{"formula": "Cs3AuPo", "sg": "P63/m", "xc": "r²SCAN+rVV10", "CIELAB lightness L*": 46, "redness (a*)": -5, "b*": -7, "C*_ab": 9}
{"formula": "tetragonal Y2RhAl8 intermetallic", "sg": "P4/mmm", "xc": "r²SCAN", "mean Bader atomic volume of yttrium [Å3]": 15.5, "mean Bader atomic volume of rhodium [Å3]": 36.8, "mean Bader atomic volume of aluminum [Å3]": 16.8}
{"formula": "a-(SnO2)0.632(In2O3)0.17(GeO2)0.199", "xc": "r²SCAN+rVV10", "remark": "a learned potential made the glass", "density [g/cm³]": 6.303, "modulus of elasticity [GPa]": 107.427, "cation coordination number (mean)": 5.545, "average bond distance [Å]": 2.054, "formation energy relative to the pure elements [eV per atom]": -1.752}
{"formula": "Ir2Rh2Cu", "sg": "Cm", "xc": "HISS", "density of electronic states g(E) within roughly 0.2 eV on either side of the Fermi level [states/eV per atom]": 0.711}
{"formula": "monoclinic La2CuCoO6 (lanthanum copper cobalt oxide)", "sg": "P2_1/c", "xc": "r²SCAN+U", "ΔE_hull [meV per atom]": 2, "density [g/cm³]": 7.06}
{"formula": "monoclinic Sr2NiPtO6 (strontium nickel platinum oxide)", "sg": "P2_1/c", "xc": "r²SCAN+U", "slope of ln(magnetic moment) vs. ln(volume)": 0.01, "hydrostatic bulk modulus [GPa]": 145}
{"formula": "stibnite antimony sulfide", "case": "P_S defect, 4c lattice site at (0.38, 0.25, 0.56) in reduced coordinates", "xc": "HSE", "(+/3+) charge transition level above the VBM [eV]": 0.80, "(-/+) charge transition level above the VBM [eV]": 0.93, "(-/+) charge transition level below the CBM [eV]": 0.91}
{"formula": "Ce2AuP2O", "sg": "P-1", "xc": "r²SCAN", "ΔE_hull [meV per atom]": 0.0, "cohesive energy [eV per atom]": 5.39, "density [g/cm³]": 7.51, "energy of formation including the spin-orbit interaction [eV per atom]": -1.900}
{"formula": "tetragonal TiIr2 intermetallic", "sg": "I4_1/amd", "xc": "SevenNet-l3i5 (machine-learned potential)", "C44 [GPa]": 104.3, "Voigt-Reuss-Hill Poisson ratio ν_VRH": 0.349, "isotropic aggregate V_P [km/s]": 4.809, "transverse acoustic velocity v_T in polycrystalline form [km/s]": 2.317, "Debye temperature from elastic wave velocities [K]": 315.6}
{"formula": "tetragonal ScZrZnAl intermetallic", "sg": "P4mm", "xc": "r²SCAN", "aluminum electric field gradient (V_zz) [×10²¹ V/m²]": -1.06, "(V_xx − V_yy)/V_zz at the Al site": 0.00, "Al quadrupolar coupling constant C_Q (absolute value) [MHz]": 3.76, "highest NQR transition frequency for Al [MHz]": 1.13}
{"formula": "orthorhombic iron trialuminide", "sg": "Cmcm", "xc": "r²SCAN", "partial DOS of Fe 3d states at E_F per eV and Fe atom": 0.79, "partial DOS of Al 3p states at E_F per eV and Al atom": 0.15}
{"formula": "monoclinic BaPd2F8 (barium palladium fluoride)", "sg": "C2/m", "xc": "r²SCAN", "VB1–VB2 splitting in the spin channel of the VBM [eV]": 0.03}